First-principles data

orthorhombic lithium selenogallate in Ibam / rev-vdW-DF2 / conventional cell volume (16 atoms) 354.9 Å³
monoclinic TaTl2CsO4 in Cm / SevenNet-l3i5 (machine-learned potential) / conventional cell volume (16 atoms) 400.5 Å³ / volume per atom 25.03 Å³